DFT results

r2SCAN+rVV10 gives tetragonal GaAsS4 in I-4 a conventional cell volume (Z = 2) of 279.1 Å³ and a volume per atom of 23.26 Å³. PBEsol predicts that monoclinic zirconium aluminum silicide Zr2AlSi2 in C2/c has a volume of the unit cell (Z = 4) of 334.0 Å³. r2SCAN predicts that orthorhombic V-Ru-Pd compound VRuPd in Cmc21 has a volume of the unit cell of 166.7 Å³ and a number of atoms in the cell of 12. RPBE gives rutile WO2 a volume of the unit cell (6 atoms) of 68.96 Å³ and a volume per atom of 11.49 Å³. SevenNet-0 (machine-learned potential) predicts that orthorhombic Sr-Ca-Bi compound Sr2CaBi2 in Cmc21 has a cell volume V (20 atoms) of 765.4 Å³. MACE-MPA-0 (machine-learned potential) predicts that cubic manganese iron silicide MnFe2Si in Fm-3m has a unit cell volume (16 atoms) of 173.7 Å³. r2SCANh predicts that In3Sn3RuSi2AsO8 in R3 has a unit cell volume (hexagonal axes) of 862.9 Å³ and a number of atoms in the cell of 54. PET-OMat-S (machine-learned potential) gives monoclinic In4As3Sb in Pc a unit cell volume of 501.1 Å³ and a number of formula units Z of 2. r2SCAN gives RbPuCO5 in P63/mmc a volume of the conventional unit cell (Z = 2) of 242.6 Å³. r2SCAN predicts that trigonal titanium carbide Ti3C in P-3m1 has a cell volume V (Z = 1) of 57.92 Å³ and a volume per atom of 14.48 Å³. r2SCAN gives orthorhombic Hf-Zn-Ga compound Hf2Zn3Ga in Pmm2 a volume of the unit cell of 99.17 Å³, a number of formula units Z of 1 and a volume per atom of 16.53 Å³. PBEsol gives tetragonal Rh-Ni-Al compound RhNi3Al4 in P4/mmm a conventional cell volume (Z = 1) of 96.88 Å³. r2SCAN predicts that orthorhombic Cs-Pt-Au compound Cs5PtAu3 in Aea2 has a cell volume V (Z = 4) of 1509 Å³ and a volume per atom of 41.93 Å³. HISS predicts that AlZn3 in R-3m has a unit cell volume (hexagonal axes, Z = 3) of 186.4 Å³. optB88-vdW gives TaPtTe4 in P2/m a unit cell volume of 175.5 Å³ and a number of atoms in the cell of 6. r2SCAN gives orthorhombic FeGe2Se5 in C2221 a unit cell volume (Z = 4) of 831.0 Å³.